First-principles data

When ZnIn2SnAs4 in No. 121 is calculated with r²SCAN+rVV10, the F_vib(50 K) is 27 meV per atom, the F_vib(100 K) is 22 meV per atom, the F_vib(200 K) is 0.0 meV per atom, the F_vib(298 K) is -34 meV per atom, the F_vib(600 K) is -179 meV per atom and the F_vib(1000 K) is -432 meV per atom.

We ran SCAN on PdWS2Se2 in No. 164 (remark: doubtful: it includes the strain energy of another functional's geometry) and found that its formation energy is -0.24 eV/atom.

When Ag(C2H6N2S)(CN) in No. 2 is calculated with r²SCAN+rVV10, the hole effective mass along [100] is 0.63 mₑ and the hole effective mass at 14° from the c axis is 11 mₑ.

We ran DFT-r2SCAN on Na2Au2P2S6 in C2 and found that its first-neighbor distance r(P–S) is 1.99 angstrom, its first-neighbor distance r(Au–S) is 2.31 angstrom and its first-neighbor distance r(Na–S) is 2.94 angstrom.

We ran r²SCAN+rVV10 on Ge(100) on a MgSiAs2(001) substrate, fit 2 and found that its smallest atom-to-atom distance between the two slabs is 2.50 angstrom.

When AgCuZnSnSe4 in I-4 (temperature: 300, mass of: Ag, mass: 63.5) is calculated with Boltzmann equation in r²SCAN, with Ag's mass set to 63.5, the average lattice thermal conductivity at 300 K (BTE, r2SCAN) with the atomic mass of one element changed is 2.60 W/mK, the phonon thermal conductivity κph in the highest-κ direction at 300 K, from the Boltzmann equation with r2SCAN and a modified mass for one element is 2.61 W/mK, the lowest directional κL at 300 K (r2SCAN, phonon BTE, mass of one element altered) is 2.57 W/mK, the ratio of maximum to minimum directional lattice thermal conductivity at 300 K from the Boltzmann transport equation with r2SCAN and an altered atomic mass for one element is 1.02, the orientationally averaged lattice thermal conductivity κl at 300 K with monoisotopic elements and mass substitution on one species (Peierls–Boltzmann equation, r2SCAN) is 2.61 W/mK and the mean relative phonon linewidth at 300 K (BTE, r2SCAN, one element's mass changed) is 4.24 %.

We ran DFT-PBEsol on TaPd7 in Fm-3m and found that its density of states N(E) averaged over approximately EF ± 0.2 eV is 0.804 states/eV per atom.

We ran r²SCAN+rVV10 shifted to the HSE06 gap on C18H12O14Y2 in No. 2 and found that its n∞ is 1.73, its electronic dielectric constant is 2.98, its n at 589 nm is 1.76, its zero-frequency electronic birefringence Δn(0) is 0.197, its Δn at 589 nm is 0.230 and its reciprocal dispersive power is 25.

We ran DFT-r2SCAN on Y2ScHf2Ge4 in P21/c and found that its density is 7.77 g/cm^3, its energy above the lowest-energy combination of other phases is 10 meV per atom, its E_coh is 5.43 eV/atom and its electronic density of states at the Fermi level N(EF) is 0.47 per eV per atom.

We ran a dielectric-dependent hybrid+SOC on the junction between β-(AlxGa1−x)2O3 (x = 0.25) and β-Al1.25In0.5Ga0.25O3, (010) orientation, at the in-plane lattice constant of β-Al0.5Ga1.5O3 (remark: this method failed a lab check: barrier for holes) and found that its valence band offset ΔEv (positive if lower in the second layer) is 0.196 eV.

When MoPt2 in No. 71 (biaxial ε∥ = -1%, (010) plane) is calculated with DFT-r2SCAN, the first-shell Mo bond distance (max.) is 2.770 angstrom and the lattice strain perpendicular to the (010) planes is 1.004 %.

We ran DFT-PBEsol on ordered AlP0.4As0.4Sb0.2 in No. 160 and found that its elastic-constant Debye temperature TD is 394.6 K.

When MnRhCoAl in No. 216 is calculated with DFT-PBEsol, the volume per atom is 12.3 Å³/atom.

When Ti2VC2 in No. 12 is calculated with DFT-r2SCAN (remark: without LO-TO splitting), the ω_max(Γ) is 707 cm^-1.

When MgCd2Zn5Te8 in P3m1 is calculated with DFT-r2SCAN, the density is 5.374 g/cm^3, the mean distance to the closest neighbouring atom is 2.687 angstrom, the unit-cell edge length a is 4.413 angstrom, the c lattice constant is 29.25 angstrom and the mean bond length between the Te site and its 4 nearest neighbours is 2.718 angstrom.

When Th3Cu11 in No. 71 is calculated with r²SCAN+rVV10, the density is 10.29 g/cm^3, the energy above the lowest-energy combination of other phases is 18 meV per atom, the E_coh is 4.73 eV/atom and the electronic density of states at the Fermi level N(EF) is 0.58 per eV per atom.